Q: What does r2SCAN+D3(BJ) give for NO2 in P-1, triclinic (P = 8 GPa)?
A: The lowest zone-center optical phonon frequency (negative if imaginary) is 143.2 cm⁻¹.

Q: What does r2SCAN+rVV10 give for Ba3P in R-3m, rhombohedral?
A: The Bader volume averaged over Ba sites is 57.2 Å3 and the Bader volume averaged over P sites is 44.0 Å3.

Q: What does r2SCANh give for Sr23CePoTe7O48 in P-1, triclinic?
A: The mean atomic volume is 15 A^3/atom.

Q: What does rMS-RPBEl give for YScAu2Ge2 (11-20) in P3m1, trigonal (slab thickness = 4.4 Å)?
A: The work function is 4.0 eV.